crystal  space group  theory  ΔE_f [eV atom⁻¹]  lab value
cubic LiAgTe  #216  r2SCAN meta-GGA  -0.6  -
orthorhombic Ag₃SbS₄  #31  HSE06 hybrid DFT  -0.2  -
tetragonal Ca₂Zn₄Ga₃Ge  #115  r2SCAN meta-GGA  -0.4  -
InF3  Pm-3m  r2SCAN meta-GGA  -2.8  InF3 (R-3c): formation enthalpy = -1189.9 kJ/mol (298 K)
Ru2MoAl7Co  Cm  r²SCAN+rVV10  -0.4  -
monoclinic NbP₂NCl₁₂  #15  r²SCAN+rVV10  -1.1  -
rhombohedral Na₂Sr(SO₄)₂  #166  r2SCAN meta-GGA  -2.2  -
orthorhombic Ta₃Rh₄Pd  #51  r2SCAN meta-GGA  -0.5  -